CuZn₂GaTe₄ [I4̄2m] by HSE06 → highest zone-centre vibrational wavenumber from HSE06, excluding the LO shift 203 cm-1, HSE06 differential Raman cross section per unit volume of the most intense peak between 150 and 450 cm⁻¹ 618.7 10⁻⁹ per cm and steradian, sum of HSE06 scattering efficiencies of all Raman peaks from 150 to 450 cm⁻¹ excluding longitudinal optical phonons 986.0 10⁻⁹ per cm and steradian, area of the most intense Raman band in the 150–450 cm⁻¹ range as a percentage of the full-spectrum area (HSE06) 12 %, wavenumber of the most intense Raman band in the 150–450 cm⁻¹ region at the HSE06 level 154 cm-1